Calculated properties

Compound, Symmetry, Case, Functional, Remark, Result
hexagonal BaGaSi, P-6m2, with the lattice vectors of BaCuSi, DFT-HSE06, -, calculated band gap 0.00 eV
orthorhombic Tl2SnI4, Cmmm, -, r2SCAN+rVV10, -, hole mass (along c) 0.32 m_e; hole mass (along a) 0.42 m_e; hole mass (along b) 0.66 m_e
tetragonal Mg2CdZnSe4, I-42m, -, r2SCAN+rVV10 and r2SCAN, signs depend on the cell's orientation, piezoelectric strain coefficient (d14) -7.2 pC/N; piezoelectric strain coefficient (d36) -7.7 pC/N
orthorhombic ZnSnSbP, I212121, 600 K, r2SCAN+rVV10, -, cubic forces at classical thermal displacements percent of harmonic 26; four phonon percent of heat carrying phonons scattering 24; tunnelling percent of conductivity 2